First-principles data

Compound & Symmetry & Theory & Remark & Result \\
\hline
WMoTeSe3 & Pm & rev-vdW-DF2 & - & unit cell volume 269.1 Å³; number of formula units Z 2; volume per atom 22.42 Å³ \\
monoclinic LaZrOSe$_{2}$ & C2/m & r²SCAN & - & volume of the unit cell (Z = 4) 428.2 Å³ \\
tetragonal Na$_{2}$CaBr$_{4}$ & I4/mmm & GGA-PBEsol & - & volume of the unit cell 470.1 Å³; number of formula units Z 2 \\
monoclinic Ta$_{5}$Mo$_{2}$ & C2/m & r²SCAN & - & volume of the conventional unit cell (Z = 2) 241.6 Å³ \\
Sc2Ru3Ir & R-3m & MACE-MPA-0 (machine-learned potential) & - & conventional cell volume (hexagonal axes) 298.4 Å³; number of formula units Z 3 \\
orthorhombic TiRu$_{2}$IrAl$_{2}$ & Cmmm & optB86b-vdW & - & unit cell volume (Z = 2) 165.3 Å³ \\
orthorhombic Ti$_{2}$Ni$_{3}$Bi$_{3}$ & Fdd2 & r2SCAN+rVV10 & - & unit cell volume 2547 Å³; number of atoms in the cell 128; volume per atom 19.90 Å³ \\
orthorhombic LuMn$_{2}$BSi & Cmcm & GGA-PBE & - & conventional cell volume (Z = 4) 274.4 Å³; volume per atom 13.72 Å³ \\
hexagonal BaAuSb & P6$_{3}$/mmc & DFT-LDA & - & unit cell volume (6 atoms) 175.4 Å³; volume per atom 29.23 Å³ \\
rhombohedral Zr$_{5}$Si & R32 & r2SCAN+D3(BJ)-ATM & - & conventional cell volume (hexagonal axes, Z = 3) 380.6 Å³; volume per atom 21.15 Å³ \\
orthorhombic Ba$_{3}$Rh$_{4}$Sb$_{4}$ & Immm & r2SCAN+rVV10 & - & cell volume V (Z = 2) 568.9 Å³ \\
C15 ZrV$_{2}$ & - & DFT-LDA & - & volume of the unit cell (Z = 8) 370.5 Å³; volume per atom 15.44 Å³ \\
NbV3Ni8 & Immm & MS-PBEl & - & unit cell volume 281.7 Å³; number of atoms in the cell 24; volume per atom 11.74 Å³ \\
AlB2-type scandium diboride & P6/mmm & GGA-PBEsol & - & cell volume V 29.48 Å³; number of formula units Z 1 \\
CaMgGe2P4 & I-4 & r²SCAN & - & volume of the unit cell 364.9 Å³; number of atoms in the cell 16 \\
WCrPt2 & Cmmm & r²SCAN & not the ground state & cell volume V 119.8 Å³; number of atoms in the cell 8 \\
tetragonal InGe & I$\bar{4}$m2 & DFT-LDA & - & unit cell volume 86.47 Å³; number of formula units Z 2; volume per atom 21.62 Å³ \\
InAl2P3 & Cc & r²SCAN & - & cell volume 528.8 Å³; number of atoms in the cell 24 \\
cubic ordered Al$_{0.75}$In$_{0.25}$P & P$\bar{4}$3m & GGA-PBE & - & volume of the unit cell (8 atoms) 176.7 Å³; volume per atom 22.09 Å³ \\
monoclinic Sn$_{5}$GeSe$_{6}$ & C2/m & r²SCAN & - & volume of the unit cell 634.8 Å³; number of atoms in the cell 24 \\
orthorhombic In$_{3}$As$_{2}$Sb & Imm2 & PET-OMAD-S (machine-learned potential) & - & unit-cell volume (12 atoms) 362.8 Å³ \\
Hf4Mn3Ni & P2/m & r²SCAN & - & unit cell volume (8 atoms) 138.6 Å³ \\
rhombohedral AgSiP & R3m & r2SCAN+rVV10 & - & unit cell volume (hexagonal axes) 183.6 Å³; number of atoms in the cell 9 \\
cubic Ra$_{2}$BiIrO$_{6}$ & Fm$\bar{3}$m & r²SCAN & - & conventional cell volume 630.8 Å³; number of formula units Z 4 \\